Calculated properties

We ran DFT (r2SCAN) on triclinic Ti$_{4}$V intermetallic (P-1, No. 2) and found that its C44 is 42.0 GPa, its C55 is 31.6 GPa, its C66 is 38.3 GPa, its C14 is 3.0 GPa, its C15 is 15.8 GPa and its C16 is -13.7 GPa.
We ran r²SCAN+rVV10 shifted to the HSE06 gap on YBiS3 (P21/m) and found that its calculated absorption onset energy minus bandgap is 0.57 eV, its threshold energy for direct absorption of 10 per micrometer is 3.38 eV, its direct optical absorption coefficient α at λ = 589 nm is 0.00 per μm and its η$_{max}$ of an ideal 0.5 μm thick solar cell (direct transitions only) is 7.0 %.